Q: What does PBEsol give for Na2BaSiO4 [I-42m, No. 121]?
A: The unit-cell volume is 223.0 Å³ and the number of atoms in the cell is 16.

Task: estimate the PBEsol result for TlInF3 [I4/mmm, No. 139].
Answer: unit-cell volume 370.3 Å³ and number of atoms in the cell 20

Task: estimate the r2SCAN+rVV10 result for Cs4Au3F [I-4m2, No. 119].
Answer: unit-cell volume 577.8 Å³ and number of formula units Z 2

Task: estimate the PBEsol result for Sr5Ca2 [C2/c, No. 15].
Answer: unit-cell volume (Z = 4) 1368 Å³ and volume per atom 48.85 Å³

Q: What does r2SCAN+rVV10 give for CsGeSbS4 [P21, No. 4]?
A: The unit-cell volume (14 atoms) is 402.5 Å³.

Task: estimate the PBEsol result for Rh3Cu [P-6m2, No. 187].
Answer: unit-cell volume (Z = 1) 52.54 Å³

Task: estimate the r2SCAN+rVV10 result for LiMn2Zn2P3 [Imm2, No. 44].
Answer: unit-cell volume 270.9 Å³, number of atoms in the cell 16 and volume per atom 16.93 Å³

Task: estimate the r2SCAN result for ZrAu5Sb [P4/mmm].
Answer: unit-cell volume 143.4 Å³, number of atoms in the cell 7 and volume per atom 20.49 Å³

Task: estimate the PBEsol result for PdCu4In3 [P3m1, No. 156].
Answer: unit-cell volume (Z = 1) 131.6 Å³

Q: What does PBEsol give for Sc2TiC2 [C2/c]?
A: The unit-cell volume is 280.6 Å³, the number of formula units Z is 4 and the volume per atom is 14.03 Å³.

Task: estimate the PBEsol result for Ga4P3As [P3m1, No. 156].
Answer: unit-cell volume 165.7 Å³ and number of formula units Z 1

Q: What does r2SCAN give for Rb2Na3(N3)5 [C2/m, No. 12]?
A: The unit-cell volume is 676.4 Å³ and the number of formula units Z is 2.

Q: What does r2SCAN+D3(BJ) give for CsRbAu2 [P4/mmm, No. 123]?
A: The unit-cell volume is 140.9 Å³ and the number of formula units Z is 1.

Task: estimate the PBEsol result for ordered In0.5Al0.5Bi [P3m1, No. 156].
Answer: unit-cell volume 139.0 Å³ and number of atoms in the cell 4

Task: estimate the HSE06+D3 result for TeSe2 [R-3m, No. 166].
Answer: unit-cell volume (hexagonal axes, 9 atoms) 253.2 Å³ and volume per atom 28.13 Å³

Task: estimate the rSCAN result for YMoN3 [Ama2, No. 40].
Answer: unit-cell volume (20 atoms) 291.1 Å³ and volume per atom 14.56 Å³